* fluorite PrO2 (space group Fm-3m): PET-OMat-S (machine-learned potential) volume of the conventional unit cell (Z = 4) 187.2 Å³
* Cr6PdRh (space group Pm-3): r2SCAN unit cell volume 98.06 Å³, number of formula units Z 1
* β-iron(III) molybdate: r2SCAN volume of the conventional unit cell 1119 Å³, number of atoms in the cell 68
* hexagonal NaMgSb (space group P6$_{3}$/mmc): HSEsol unit cell volume (6 atoms) 151.0 Å³
* BiInSe3 (space group C2/m): PBE+D3(BJ) volume of the unit cell 532.0 Å³, number of atoms in the cell 20, volume per atom 26.60 Å³
* orthorhombic Zr$_{2}$Cu$_{4}$SiGe$_{3}$ (space group Amm2): PBEsol (remark: doubtful: it relaxed to a cell whose proportions differ from the given one's by over 8%) conventional cell volume 297.0 Å³, number of formula units Z 2, volume per atom 14.85 Å³
* cubic MgPtGa (space group F-43m): r2SCAN unit cell volume (12 atoms) 222.0 Å³
* MgBePb2P2As2 (space group P1): HISS+SOC unit cell volume (Z = 1) 192.9 Å³
* orthorhombic Mo$_{2}$AlCo$_{5}$ (space group Amm2): SevenNet-l3i5 (machine-learned potential) unit cell volume (Z = 2) 193.3 Å³, volume per atom 12.08 Å³
* monoclinic In$_{2}$Ga$_{3}$BAl$_{2}$P$_{8}$ (space group Pm): PBEsol unit cell volume (16 atoms) 322.7 Å³, volume per atom 20.17 Å³
* tetragonal KBrCl$_{4}$ (space group I4/mcm): r2SCAN+rVV10 unit cell volume (24 atoms) 691.7 Å³
* orthorhombic ScPtAu$_{7}$ (space group Imm2): r2SCAN cell volume V 313.6 Å³, number of formula units Z 2
* hexagonal ScBN$_{2}$ (space group P-6m2): LDA unit cell volume 50.92 Å³, number of formula units Z 1
* cubic TiGe (space group P2$_{1}$3): r2SCAN volume of the conventional unit cell (Z = 4) 130.4 Å³, volume per atom 16.30 Å³
* ZrTiGe2O8 (space group Immm): LDA volume of the unit cell 245.4 Å³, number of atoms in the cell 24
* tetragonal Zr$_{2}$IrPtCu$_{2}$Al$_{2}$ (space group P-4m2): r2SCAN unit cell volume 125.8 Å³, number of atoms in the cell 8